First-principles data

Formula  Symmetry  Functional  Non-polar reference's energy above the crystal [meV/atom]
SiC  No. 156  r2SCAN  765